First-principles data

compound; symmetry; method; result
Ba3P2S8 (barium orthothiophosphate); R-3m; r²SCAN+rVV10; "electron mass (in the ab plane) 0.38 m_e; electron mass (along c) 0.64 m_e"
Cl6 In1 V1 Y1; P-31c; r²SCAN+U+rVV10; "electron mass (in the ab plane) 2.9 m_e; electron mass (along c) 2.3 m_e"
Fe1 Ga1 O6 Te1; P-31c; r²SCAN+U; "electron mass (in the ab plane) 4.9 m_e; electron mass (along c) 25 m_e"
I1 O6 Pd1 Rb1; P312; DFT (r2SCAN); "electron mass (in the ab plane) 2.4 m_e; electron mass (along c) 41 m_e"
Bi2 K3 Te6 Ti1; C2/m; r²SCAN+rVV10; "electron mass (along a) 0.42 m_e; electron mass (along b) 2.5 m_e; electron mass (normal to the ab plane) 15 m_e"
Li2 Si1 Te4 Zn1; I-4; r²SCAN+rVV10; "electron mass (in the ab plane) 0.87 m_e; electron mass (along c) 0.62 m_e"
K2BaIrO5; Immm; DFT (r2SCAN); "electron mass (along a) 1.0 m_e; electron mass (along b) 8.3 m_e"
NaGeO(AsO4); C2/c; DFT (r2SCAN); "electron mass (at 2° from the normal to the ab plane) 0.36 m_e; electron mass (along b) 0.37 m_e; electron mass (at 2° from a) 0.43 m_e"
Cs1 Cu1 La2 S1 Se3; Cmcm; r²SCAN+rVV10; "electron mass (along a) 0.36 m_e; electron mass (along b) 0.86 m_e; electron mass (along c) 1.6 m_e"
Sb3 Te6 Y1; P2_1/m; r²SCAN+rVV10; "electron mass (at 8° from a) 0.27 m_e; electron mass (along b) 0.91 m_e; electron mass (at 8° from the normal to the ab plane) 0.93 m_e"
I4 Sr1 Yb1; P2/m; r²SCAN+rVV10; "electron mass (along c) 0.48 m_e; electron mass (along b) 0.49 m_e; electron mass (normal to the bc plane) 0.86 m_e"
Li6 O7 V2; P-1; r²SCAN+U; "electron mass (at 8° from [10−1]) 2.7 m_e; electron mass (at 21° from [1−11]) 8.6 m_e; electron mass (at 11° from [111]) 22 m_e"
F2 S1 Sr2; P-3m1; DFT (r2SCAN); "electron mass (in the ab plane) 0.65 m_e; electron mass (along c) 0.43 m_e"
Be3 Eu1 O4; P-62c; DFT (r2SCAN); "electron mass (in the ab plane) 0.55 m_e; electron mass (along c) 0.80 m_e"
Ca1 Mg2 O8 P2; P-3; DFT (r2SCAN); "electron mass (in the ab plane) 0.50 m_e; electron mass (along c) 0.55 m_e"
Ag1 Br4 K1 Na2; Cmcm; r²SCAN+rVV10; "electron mass (along a) 0.35 m_e; electron mass (along c) 0.41 m_e; electron mass (along b) 0.42 m_e"